We ran DFT (PBEsol) on SnGeO4 [I41md] and found that its direction-averaged CLTE at 300 K is 5.612 ×10⁻⁶ K⁻¹, its thermodynamic Grüneisen parameter γ_th at 300 K is 1.161, its heat capacity at 300 K under constant pressure is 110.28 J/(mol K) and its absolute entropy at 298.15 K is 100.74 J/(mol K).

When Hf4C3N [#221] is calculated with PET-OMAD-S (machine-learned potential), the direction-averaged CLTE at 300 K is 6.314 ×10⁻⁶ K⁻¹, the thermodynamic Grüneisen parameter γ_th at 300 K is 1.723, the heat capacity at 300 K under constant pressure is 154.48 J/(mol K) and the absolute entropy at 298.15 K is 165.28 J/(mol K).

When Al2SbP [#115] is calculated with DFT (PBEsol), the direction-averaged CLTE at 300 K is 3.733 ×10⁻⁶ K⁻¹, the thermodynamic Grüneisen parameter γ_th at 300 K is 0.508, the heat capacity at 300 K under constant pressure is 87.72 J/(mol K) and the absolute entropy at 298.15 K is 109.56 J/(mol K).

We ran PET-OMAD-S (machine-learned potential) on V3W [#225] and found that its direction-averaged CLTE at 300 K is 7.697 ×10⁻⁶ K⁻¹, its thermodynamic Grüneisen parameter γ_th at 300 K is 1.602, its heat capacity at 300 K under constant pressure is 93.68 J/(mol K) and its absolute entropy at 298.15 K is 120.20 J/(mol K).

When zinc-blende GaSb [F-43m] is calculated with PET-OMAD-S (machine-learned potential), the direction-averaged CLTE at 300 K is 6.458 ×10⁻⁶ K⁻¹, the thermodynamic Grüneisen parameter γ_th at 300 K is 0.668, the heat capacity at 300 K under constant pressure is 47.86 J/(mol K) and the absolute entropy at 298.15 K is 78.82 J/(mol K). Experiment gives GaSb (F-43m) a linear thermal expansion coefficient of 6.9 10⁻⁶/K (zincblende, 300 K), a Grüneisen parameter of 0.75 (high-temperature value, thermal expansion), a heat capacity of 11.6 cal/(mol K) (298 K, calorimetry) and a standard entropy of 18.18 cal/(mol K) (298.15 K).

We ran DFT (PBEsol) on Cs2PdC2 [#164] and found that its direction-averaged CLTE at 300 K is 20.39 ×10⁻⁶ K⁻¹, its thermodynamic Grüneisen parameter γ_th at 300 K is 1.226, its heat capacity at 300 K under constant pressure is 108.20 J/(mol K) and its absolute entropy at 298.15 K is 194.00 J/(mol K).

When CsCl-type ScAu is calculated with DFT (PBEsol), the direction-averaged CLTE at 300 K is 13.88 ×10⁻⁶ K⁻¹, the thermodynamic Grüneisen parameter γ_th at 300 K is 2.258, the heat capacity at 300 K under constant pressure is 50.56 J/(mol K) and the absolute entropy at 298.15 K is 93.84 J/(mol K).

We ran PET-OMAD-S (machine-learned potential) on CdS [#36] and found that its direction-averaged CLTE at 300 K is 3.200 ×10⁻⁶ K⁻¹, its thermodynamic Grüneisen parameter γ_th at 300 K is 0.372, its heat capacity at 300 K under constant pressure is 46.38 J/(mol K) and its absolute entropy at 298.15 K is 73.28 J/(mol K). As measured, CdS (P63mc) has a Grüneisen parameter of 0.61 (298 K). As measured, CdS (greenockite, P63mc) has a standard entropy of 16.8 cal/(mol K) (298.15 K). As measured, CdS (wurtzite, P63mc) has a linear thermal expansion coefficient of 4 10⁻⁶/K and a heat capacity of 47.4 J/(mol K) (298 K).